Simulation summary

Task: estimate the r2SCAN+U result for Mn2PuO6 in Pnnm, no. 58.
Answer: mean electron effective mass 0.78 electron masses